First-principles data

At the r²SCAN level, Ag2NdSi2 in I4/mmm shows a mean interband ε″ (800–2500 nm) of 25.
According to r²SCAN, NiVZn2 in P4/mmm has a mean interband ε″ (800–2500 nm) of 31.